Computed values

r2SCAN meta-GGA predicts that Ca₅C₂Se (Cm, #8) has an electrons outside the atoms per formula unit of 0.48.

r2SCAN meta-GGA gives Sc₆C₂O (C2/m, #12) an electrons outside the atoms per formula unit of 0.62.

r2SCAN meta-GGA gives Hf₆TiSb₂ (P-62m, #189) an electrons outside the atoms per formula unit of 0.03.

r2SCAN+rVV10 gives La₆S₅ (C2/m, #12) an electrons outside the atoms per formula unit of 0.23.

r2SCAN+rVV10 predicts that Ba₂Sr₃As₃ (P6₃/mcm, #193) has an electrons outside the atoms per formula unit of 0.33.

r2SCAN meta-GGA gives Sc₄CoAl (F-43m, #216) an electrons outside the atoms per formula unit of 0.20.

r2SCAN meta-GGA gives Y₅Zn₂Al (I4/mcm, #140) an electrons outside the atoms per formula unit of 0.11.

r2SCAN+rVV10 gives Y2OBr3 (C2/m) an electrons outside the atoms per formula unit of 0.16.

r2SCAN meta-GGA predicts that Ba₃Ni(CN)₃ (P6₃/m, #176) has an electrons outside the atoms per formula unit of 0.09.

r2SCAN meta-GGA predicts that Cs₆Ag₂O (P6₃mc, #186) has an electrons outside the atoms per formula unit of 0.03.

r2SCAN meta-GGA predicts that Y₄AgIn (P4/mmm, #123) has an electrons outside the atoms per formula unit of 0.59.

r2SCAN+rVV10 predicts that Ba₈As₃P₂ (P2/m, #10) has an electrons outside the atoms per formula unit of 0.39.